First-principles data

Formula; Space group; Theory; Result
LiYPdPb; F4̄3m; BEEF-vdW; "unit-cell volume 326.4 Å³; number of atoms in the cell 16"
PdAuAgSn₂; P3m1; PET-OMat-S (machine-learned potential); "unit-cell volume 106.2 Å³; number of formula units Z 1"